With r2SCAN, we obtain for yttrium(III) oxide (Y₂O₃) (R3̄c, no. 167) (partner: Ag(111)) a W_adh with Ag(111) (DFT, r²SCAN) of 0.47 J/m², a r2SCAN wetting ratio with Ag(111) of 0.26 and an interfacial energy with Ag(111) (r2SCAN) of 2.02 J/m². Calculations on SrAl2B2O7 (R32) with PBEsol yield an average electronic part of the relative permittivity of 2.498, a static refractive index n(0) averaged over directions of 1.581 and an optical birefringence (extraordinary minus ordinary) of -0.077.